Simulation summary

Formula; Symmetry; Case; Method; Remark; Result
tetragonal Li2MgTiO4 (lithium magnesium titanium oxide); I-4m2, No. 119; -; hybrid DFT (HSE06); -; calculated electronic band gap 3.5 eV
rhombohedral MoSiP3O11; R-3c, No. 167; at 600 K; r2SCAN+U; -; "phonon thermal conductivity 2.3 W/m·K; isotope-pure lattice thermal conductivity (LTC) 2.3 W/m·K; κph with boundary scattering for 100 nm grains 1.9 W/m·K; lattice contribution to the thermal diffusivity 0.84 mm²/s; volumetric specific heat at constant volume 2.68 MJ/(m³ K); heat-capacity-weighted relative anharmonic linewidth (% of phonon frequency) 3.4"
triclinic C18H28FeN14O2Se2; P-1, No. 2; -; r2SCAN and r2SCAN+rVV10; -; "optical permittivity ε_opt 3.07; index of refraction 1.75; birefringence δ 0.186; optical reflectivity at photon energies below Eg 0.075; electronic contribution to the polarizability 60.5 Å³ per formula unit; highest infrared-active longitudinal optical mode frequency 3648 cm^-1"
Cd2ZnSeTe2; P3m1; S substituting for Te (site 3 of 4), 1 in 16; DFT (r2SCAN); -; "a-axis length 4.405 Å; c 21.71 Å; average distance from the dopant site to its 4 nearest neighbors 2.565 Å; volumetric strain based on volume per atom -1.405 %"
tetragonal intermetallic Y4CdPdAg2; P4/mmm, No. 123; 1 + 1 superlattice; DFT (r2SCAN); -; enthalpy of formation -0.5 eV atom⁻¹
cubic intermetallic Dy4RhIn; F-43m, No. 216; -; DFT (r2SCAN); -; "L* value 76; CIELAB a* -2; b* value -6; CIELAB chroma C* 7"
NbNi9Sn2; P4/mmm; -; DFT (r2SCAN); metallic, and in good metals electrons carry most of the heat; "ratio of bulk to shear moduli (K/G) 2.20; longitudinal wave speed cL 5.76 km/s; sound velocity vT (shear mode) 3.06 km/s; average acoustic velocity 3.42 km/s; Debye temperature θD 441 K; minimum lattice thermal conductivity 1.2 W/m·K"
monoclinic MgAlO(PO4); P2_1/c, No. 14; at 600 K; DFT (r2SCAN); -; "phonon thermal conductivity 4.1 W/m·K; isotope-pure lattice thermal conductivity (LTC) 4.1 W/m·K; κph with boundary scattering for 100 nm grains 3.2 W/m·K; lattice contribution to the thermal diffusivity 1.4 mm²/s; volumetric specific heat at constant volume 2.93 MJ/(m³ K); heat-capacity-weighted relative anharmonic linewidth (% of phonon frequency) 3.1"
monoclinic Li3MnPtO6 (lithium manganese platinum oxide); C2, No. 5; -; DFT (r2SCAN); -; "ρλ figure of merit along the worst transport axis 200 ×10⁻¹⁶ Ω m²; transport spin polarisation 100 %"
monoclinic BiAs3Se6; P2_1/m, No. 11; -; r2SCAN + spin-orbit coupling; -; "valence-band spin splitting 0.00 meV; coefficient α of the SOC-induced valence-band spin splitting 0.00 eV Å; spin splitting of the conduction band 0.00 meV; coefficient α of the linear-in-k spin splitting in the conduction band 0.00 eV Å"
orthorhombic Ca4N2Te; Cmcm, No. 63; -; DFT (r2SCAN); -; "rate of change of the band gap with pressure -10.2 meV/GPa; calculated change in band gap per unit volumetric strain 0.62 eV; calculated derivative of the smallest direct gap with respect to ln V 0.23 eV; bulk modulus B 60.5 GPa"
orthorhombic intermetallic CaMgPb; Pnma, No. 62; -; DFT (r2SCAN); -; ρλ figure of merit along the worst transport axis 903 ×10⁻¹⁶ Ω m²